hexagonal KLiSO₄ / DFT (r2SCAN) / molar heat capacity at constant volume at 50 K: 33.6 J/(mol K) / molar heat capacity at constant volume at 100 K: 62.3 J/(mol K) / molar heat capacity at constant volume at 200 K: 95.9 J/(mol K) / molar heat capacity at constant volume at 298 K: 118.3 J/(mol K) / molar heat capacity at constant volume at 600 K: 151.9 J/(mol K) / molar heat capacity at constant volume at 1000 K: 165.2 J/(mol K)
cubic WMnFeAl in F4̄3m, #216, (110) facet, 4.1 Å thick film / PBEsol+DMFT / Sommerfeld coefficient γ: 42.00 mJ/(mol K²)
tetragonal ZrTi₂W in P4/mmm, #123 / PBEsol+DMFT / Sommerfeld coefficient γ: 18.400 mJ/(mol K²)
SrRh2Ge2 in I4/mmm / PBEsol+DMFT / Sommerfeld coefficient γ: 3.495 mJ/(mol K²)
tetragonal Sr₂Cu₃ZnAs₄ in P4̄m2, #115 / DFT (r2SCAN) / E_hull: 25 meV per atom / crystal binding energy relative to isolated atoms: 3.46 eV/atom / density of states at the Fermi energy: 0.14 per eV per atom / bare linear specific-heat coefficient γ_b: 3.2 mJ/(mol K²) / ρ: 6.35 g/cm^3
tetragonal VFe₃ in I4/mmm, #139 / PBEsol+DMFT / Sommerfeld coefficient γ: 71.08 mJ/(mol K²)
orthorhombic Sr₄InBi₈ in Pmm2, #25 / r2SCAN+rVV10 / E_hull: 77 meV per atom / crystal binding energy relative to isolated atoms: 2.97 eV/atom / density of states at the Fermi energy: 0.33 per eV per atom / bare linear specific-heat coefficient γ_b: 10.0 mJ/(mol K²) / ρ: 8.10 g/cm^3 / formation enthalpy with spin-orbit coupling: -0.608 eV/atom
hexagonal HfMnSi in P6̄2m, #189 / DFT (r2SCAN) / E_hull: 5 meV per atom / crystal binding energy relative to isolated atoms: 5.47 eV/atom / density of states at the Fermi energy: 0.35 per eV per atom / bare linear specific-heat coefficient γ_b: 2.46 mJ/(mol K²) / ρ: 9.21 g/cm^3 / formation enthalpy with spin-orbit coupling: -0.719 eV/atom
tetragonal CaNiGe₂Si in I4mm, #107 / DFT (r2SCAN) / E_hull: 88 meV per atom / crystal binding energy relative to isolated atoms: 4.27 eV/atom / density of states at the Fermi energy: 0.32 per eV per atom / bare linear specific-heat coefficient γ_b: 3.80 mJ/(mol K²) / ρ: 5.20 g/cm^3
monoclinic Mn₂TiTe₆ in C2/m, #12 / r2SCAN+rVV10 / molar heat capacity at constant volume at 50 K: 104.4 J/(mol K) / molar heat capacity at constant volume at 100 K: 170.1 J/(mol K) / molar heat capacity at constant volume at 200 K: 207.9 J/(mol K) / molar heat capacity at constant volume at 298 K: 216.9 J/(mol K) / molar heat capacity at constant volume at 600 K: 222.3 J/(mol K) / molar heat capacity at constant volume at 1000 K: 224.1 J/(mol K)
orthorhombic BiSbO₃ in Pnnm, #58 / r2SCAN+rVV10 / vibrational entropy S_vib at T = 50 K: 20.5 J/(mol K) / vibrational entropy S_vib at T = 100 K: 51.0 J/(mol K) / vibrational entropy S_vib at T = 200 K: 101.0 J/(mol K) / vibrational entropy S_vib at T = 298 K: 139.0 J/(mol K) / vibrational entropy S_vib at T = 600 K: 216.5 J/(mol K) / vibrational entropy S_vib at T = 1000 K: 278.0 J/(mol K)
tetragonal BeIn₂Se₄ in I4̄2m, #121 / r2SCAN+rVV10 / molar heat capacity at constant volume at 50 K: 59.5 J/(mol K) / molar heat capacity at constant volume at 100 K: 107.8 J/(mol K) / molar heat capacity at constant volume at 200 K: 146.3 J/(mol K) / molar heat capacity at constant volume at 298 K: 159.6 J/(mol K) / molar heat capacity at constant volume at 600 K: 170.8 J/(mol K) / molar heat capacity at constant volume at 1000 K: 172.9 J/(mol K)
Co2Ag3Cu3 in Amm2, +3% shear strain between [010] and [001] / PBEsol+DMFT / Sommerfeld coefficient γ: 112.64 mJ/(mol K²)
glassy Hf–Zr–Nb–O (22.9 at.% Hf, 6.2 at.% Zr, 3.6 at.% Nb and 67.3 at.% O) / r2SCAN+rVV10 (remark: a learned potential made the glass) / phonon entropy at 300 K: 2.39 k_B per atom / zero-point energy per atom: 68.3 meV per atom
orthorhombic DyAuAl in Pnma, #62 / DFT (r2SCAN) (remark: 4f levels left out) / E_hull: 0.0 meV per atom / density of states at the Fermi energy: 0.50 per eV per atom / bare linear specific-heat coefficient γ_b: 3.51 mJ/(mol K²) / ρ: 10.4 g/cm^3 / formation enthalpy with spin-orbit coupling: -0.893 eV/atom
trigonal ZrV₄Se₁₀ in P3̄m1, #164 / PBEsol+DMFT / Sommerfeld coefficient γ: 77.79 mJ/(mol K²)
glassy GeSbS (atomic ratio Ge:Sb:S = 27:38:35) / r2SCAN+rVV10 (remark: a learned potential made the glass) / phonon entropy at 300 K: 4.58 k_B per atom / zero-point energy per atom: 30.1 meV per atom
tetragonal YMn₂Si₂ in I4/mmm, #139 / DFT (r2SCAN) / E_hull: 0.0 meV per atom / crystal binding energy relative to isolated atoms: 4.61 eV/atom / density of states at the Fermi energy: 0.38 per eV per atom / bare linear specific-heat coefficient γ_b: 4.45 mJ/(mol K²) / ρ: 5.36 g/cm^3 [expt.: density = 5.18 g/cm³ (ThCr2Si2 type, powder, 293 K, from lattice constants, neutron diffraction)]
monoclinic Fr₂Am₃O₆ in C2/m, #12 / DFT (r2SCAN) / E_hull: 0.0 meV per atom / density of states at the Fermi energy: 0.33 per eV per atom / bare linear specific-heat coefficient γ_b: 8.5 mJ/(mol K²) / ρ: 8.85 g/cm^3 / formation enthalpy with spin-orbit coupling: -2.722 eV/atom
3R-TaSe₂ in R3m, #160 / r2SCAN+rVV10 / molar heat capacity at constant volume at 50 K: 21.3 J/(mol K) / molar heat capacity at constant volume at 100 K: 48.0 J/(mol K) / molar heat capacity at constant volume at 200 K: 66.0 J/(mol K) / molar heat capacity at constant volume at 298 K: 70.5 J/(mol K)
monoclinic Y₂In₂Al in C2/m, #12 / DFT (r2SCAN) / E_hull: 42 meV per atom / crystal binding energy relative to isolated atoms: 3.89 eV/atom / density of states at the Fermi energy: 0.62 per eV per atom / bare linear specific-heat coefficient γ_b: 7.35 mJ/(mol K²) / ρ: 5.72 g/cm^3
tetragonal BaSiAs₂ in I4̄2d, #122 / r2SCAN+rVV10 / molar heat capacity at constant volume at 50 K: 37.2 J/(mol K) / molar heat capacity at constant volume at 100 K: 63.2 J/(mol K) / molar heat capacity at constant volume at 200 K: 84.8 J/(mol K) / molar heat capacity at constant volume at 298 K: 92.0 J/(mol K) / molar heat capacity at constant volume at 600 K: 97.6 J/(mol K) / molar heat capacity at constant volume at 1000 K: 99.2 J/(mol K)
cubic PdSe₂, at 6 gigapascals / PBEsol+DMFT / Sommerfeld coefficient γ: 5.268 mJ/(mol K²)
Ir2Co3 in I4/mmm / PBEsol+DMFT / Sommerfeld coefficient γ: 68.55 mJ/(mol K²)